Computed values

When Ba2BiInTe5 (Cmc2_1) is calculated with r2SCAN+rVV10, the modulus of elasticity in shear is 17.2 GPa, the Young's modulus is 44.0 GPa, the Poisson ratio is 0.28, the density is 6.20 g/cm³, the bulk modulus is 32.4 GPa and the A^U is 0.67.

When F incorporated on the Se sublattice in wurtzite-stannite Cu2HgSiSe4 (4b site (0.23, 0.16, 0.36), under growth conditions most favorable to the defect) is calculated with r2SCAN with HSE06 band edges, the defect formation energy ΔHD,q (q = +1, EF = EV) is 0.56 eV, the defect formation energy ΔHD,q (q = 0, EF = EV) is 1.60 eV and the defect formation energy ΔHD,q (q = -1, EF = EV) is 2.76 eV.

When Pd8SiS (P-4) is calculated with r²SCAN, the modulus of elasticity in shear is 35 GPa and the Young's modulus is 98 GPa.

When Nb8V2Tc4O7 (P4/mmm) is calculated with r²SCAN, the density is 8.18 g/cm³, the energy above the convex hull of competing phases is 124 meV per atom, the cohesive energy is 6.55 eV/atom and the DOS(EF) is 0.50 per eV per atom.

When Li2La4Pd3Pt3 (I4/mmm) is calculated with r²SCAN, the density of states N(E) averaged over approximately EF ± 0.4 eV is 0.378 states/eV per atom.

When AgNiAlF6 (P-31c) is calculated with r2SCAN+U, the Vzz(Ag) is -2.48 ×10²¹ V/m², the EFG asymmetry (Ag) is 0.00, the Vzz(Ni) is 0.73 ×10²¹ V/m², the EFG asymmetry (Ni) is 0.00, the modulus of the nickel nuclear quadrupole coupling e²Qq/h is 2.86 MHz and the highest nuclear quadrupole resonance frequency of nickel is 1.43 MHz.

We ran HISS on BaCu2Sb2 (P4/nmm) and found that its frequency of the lowest Γ-point optical mode (negative values denote imaginary frequencies) is 43.91 1/cm.

We ran r²SCAN on Eu8In3 (P-1) and found that its magnetic moment is 5.18 μB per atom.

When HfSi2O6 (C2/c) is calculated with HSE, the calculated Eg (direct) is 7.53 eV.

We ran r2SCAN+rVV10 on C2221 Y3TaO7(110) on P-3m1 SrMg2N2(0001) and found that its separation work is 1.68 J/m^2, its d_min (film–substrate) is 1.93 Å and its interfacial dipole energy is 0.71 eV.

When a complex of La incorporated on the Zr sublattice and F incorporated on the O sublattice in zircon-type ZrSiO4 is calculated with r²SCAN (remark: F_O–La_Zr(-2) has rearranged away from the named sites; the host may rearrange around F_O–La_Zr(-2)), the (0/2−) thermodynamic transition level above the valence band edge is 4.89 eV.

When LiLaBe2H8 (P-3) is calculated with r²SCAN, the convex hull distance ΔE_hull is 0.0 meV per atom, the cohesive energy is 3.03 eV/atom and the density is 2.44 g/cm³.

We ran HSE on Sr2BiSbS5 (Cmc21) and found that its calculated Eg is 0.71 eV.

We ran r2SCAN+U on monoclinic double perovskite Sr2MnTeO6 and found that its number of 3d electrons per manganese atom in filled states is 5.2, its mean energy of the filled manganese 3d states measured from the valence band edge is -2.60 eV, its number of 5s electrons per tellurium atom in filled states is 0.7, its mean energy of the filled tellurium 5s states measured from the valence band edge is -10.58 eV, its number of 5p electrons per tellurium atom in filled states is 1.2 and its mean energy of the filled tellurium 5p states measured from the valence band edge is -6.71 eV.

We ran r2SCAN+U on Mn5SnO8 (C2) and found that its mh* (11° from a) is 3.6 m0, its hole effective mass at 11 degrees from the direction perpendicular to the ab plane is 9.6 m0 and its hole effective mass along [010] is 12 m0.

When F on Se's site in Cu2CdSiTeSe3 (Cm) (site 4b at 0.36 0.28 0.22) is calculated with DD-RSH-CAM, the (+/0) thermodynamic transition level above the valence band edge is 1.77 eV and the (+/0) thermodynamic transition level below the conduction band edge is 0.01 eV.

When Cs4RuO4 (C2/m) (at 300 K) is calculated with r2SCAN+rVV10, the phonon thermal conductivity (κph) is 0.92 W/mK, the κL (isotopically pure) is 0.92 W/mK, the lattice thermal conductivity at a grain size of 100 nm is 0.80 W/mK, the lattice contribution to the thermal diffusivity is 0.59 mm²/s, the heat capacity at constant volume (Cv) is 1.55 MJ/(m³ K) and the heat-capacity-weighted anharmonic linewidth (% of frequency) is 5.9.

When Y2Sc2Ga2O (I4/mmm) is calculated with r²SCAN, the single-crystal elastic constant C11 is 186 GPa, the single-crystal elastic constant C12 is 58.8 GPa, the single-crystal elastic constant C13 is 36.9 GPa, the single-crystal elastic constant C33 is 153 GPa, the single-crystal elastic constant C44 is 53.1 GPa and the single-crystal elastic constant C66 is 86.6 GPa.

When Cr3PdP4 (Pm) is calculated with r²SCAN, the worst-axis resistivity scaling figure of merit ρ0 × λ is 26.8 ×10⁻¹⁶ Ω m² and the current spin polarization is -15 %.

When C9H13NO5 (P-1) is calculated with r2SCAN+rVV10, the number of 2p electrons per nitrogen atom in filled states is 2.5 and the mean energy of the filled nitrogen 2p states measured from the valence band edge is -5.31 eV.

When NaLuPo2 (R-3m) is calculated with HSE, the calculated Eg is 1.69 eV.

When Cr(110) on SiO2(0001) (quartz structure) is calculated with r2SCAN+rVV10 (remark: this method failed a lab check: a work of adhesion's change between two substrates), the ideal work of separation (W_sep) is 0.28 J/m^2, the effective work of adhesion min(W_sep, 2γ_metal) is 0.28 J/m^2 and the angle of contact is 155 deg.

We ran r2SCAN+rVV10 on Cs2NaYCl6 (Fm-3m) and found that its modulus of elasticity in shear is 14 GPa and its Young's modulus is 36 GPa.

We ran HSE on ZnMnO2 (P3m1) and found that its ΔHf is -1.72 eV/atom.

When Cr2Si (C2/m) is calculated with r²SCAN, the largest atomic magnetic moment is 2.07 μ_B, the magnetization is 0.00 T, the abs((N_↑ − N_↓)/(N_↑ + N_↓)) at EF is 0.00 % and the FM stabilisation energy against the most favourable competing order is -62 meV per magnetic atom.

We ran r²SCAN on Co3Sn4 (R-3m) and found that its density of states N(E) averaged over approximately EF ± 0.2 eV is 0.308 states/eV per atom, its DOS spin polarization near EF is 21.39 %, its GH is 34.57 GPa, its polycrystalline Young's modulus (Hill) is 94.40 GPa, its stiffness matrix element C11 is 157.7 GPa and its stiffness matrix element C12 is 93.90 GPa.

When MnRu (Imma) is calculated with optB86b-vdW, the magnetic moment is 1.63 μB per atom.

When ordered Zn0.6Hg0.4Se0.4Te0.6 (Imm2) is calculated with Stillinger-Weber (force field), the atomic volume is 27.9 A^3/atom.

When Mn2GaGe (I4mm) is calculated with r²SCAN, the largest phonon frequency in the Brillouin zone is 268 1/cm, the average phonon frequency ⟨ω⟩ is 165 1/cm, the Debye temperature from the mean phonon frequency is 316 K, the widest gap in the phonon density of states is 0 1/cm, the vibrational zero-point energy is 30.6 meV per atom and the mass-specific isochoric heat capacity at 298 K is 0.373 J g⁻¹ K⁻¹.

When B-type yttrium oxide is calculated with G₀W₀@r2SCAN, the calculated direct–fundamental quasiparticle gap difference (G₀W₀, electron–hole interaction neglected) is 0.22 eV.

We ran r2SCAN+rVV10 shifted to the HSE06 gap on EuAg2SiSe4 (I222) and found that its real part of the refractive index for E ∥ a at 589 nm is 2.96, its refractive index nb at 589 nm is 3.06 and its refractive index for 589 nm light polarised parallel to the c-axis is 2.73.

When a (100) film of MgAg2Cu (~10 Å thick ({110} of the parent tetragonal lattice), outermost Ag replaced by Pd) is calculated with vdW-DF, the calculated Eg is 0.00 eV.